First-principles data

r²SCAN gives orthorhombic KNbO₃ (No. 38) (+3% shear strain between [001] and [100]) (remark: doubtful) a hole mass (harmonic mean over directions) of 1.606 m_e.
r2SCAN+rVV10 gives rhombohedral strontium nitride iodide (0001)/B1 lithium fluoride (100) a work of separation of 0.135 J/m², a shortest distance across of 3.32 Å and an interface dipole of -0.274 eV.
r²SCAN gives monoclinic MnCoPt₆ (No. 12) a volume of 14.8 Å³ per atom.
r2SCAN+rVV10 gives trigonal KHgRuBr₆ (No. 149) a volume of 31.9 Å³ per atom.
PBEsol+DMFT at 600 K with a fixed double counting predicts that Mn2GeSi (P21) (double counting: fixed, bands: pbesol, kelvin: 600) has a magnetic ions' share of the states at the poorer edge of the gap by DMFT, taken as 0 if there is no gap or a wide band sets it of 0.00 %.
r2SCAN with spin–orbit coupling predicts that tetragonal MgMn₂Ni₉ (No. 123) has a spin magnetisation of 1.02 T.
r²SCAN predicts that orthorhombic Sr₃Sn₂Ge₂ (No. 71) has an interband ε2 (3 eV) of 15 and an interband ε2 (5 eV) of 5.7.
PBEsol predicts that hexagonal Nb₂AuC (No. 194) has a lowest optical phonon at the zone centre (negative if imaginary) of 58.84 cm⁻¹.
HSE06+D3 gives monoclinic PtSeS (No. 10) (P2/m order with 67% unlike pairs) a theoretical band gap of 1.00 eV.
HSE06 predicts that tetragonal Cs₃(AsF₆)F (No. 127) has a theoretical least direct gap of 1.91 eV.
HSEsol predicts that orthorhombic ordered AgCl₀.₅Br₀.₅ (No. 42) has a theoretical band gap of 2.58 eV.
HSE06 predicts that Sr2CeIrO6 (P21/c) has a largest spin moment on one atom of 0.523 μB.
r²SCAN predicts that hexagonal ScTe (No. 194) has an energy of formation of -1.34 eV per atom.
r2SCAN+rVV10 shifted to the HSE06 gap gives orthorhombic Cs₅Nb₂S₄Br₉ (No. 71) an onset of direct absorption at 1 per μm of 3.29 eV, a theoretical onset above band gap of 0.52 eV, an onset of direct absorption at 10 per μm of 3.82 eV, a direct absorption at 589 nm of 0.00 per μm and an efficiency of an ideal solar cell 0.5 μm thick by direct absorption of 2.3 %.
r2SCAN+U gives rhombohedral FeRh₃O₆ (No. 146) a shear modulus of 93 GPa and a Young's modulus of 247 GPa.
r2SCAN+rVV10 gives cubic Fr₂LiGdAt₆ (No. 225) an energy above hull of 5 meV/atom, a density of 6.74 g/cm³ and a formation energy with spin-orbit coupling of -1.275 eV/atom.